Simulation summary

Hf3 N4 Ti1 (Pmmm) / DFT-PBEsol / E_form -1.87 eV atom⁻¹